formula & space group & functional & electron mass (in the ab plane) [m_e] & electron mass (along c) [m_e] \\
\hline
NaUSb2S6 & R3 & r2SCAN+rVV10 & 6.6 & 13 \\